DFT results

Compound & Symmetry & Case & Method & Result \\
\hline
ScInN2 & Pmn21 & +2.4% uniaxial strain along [001] & DFT (PBEsol) & static dielectric constant κ 12.6 \\
AlGa$_4$SbP$_4$ & Cm & - & hybrid DFT (HSE06) & atomic volume 21.9 A^3/atom \\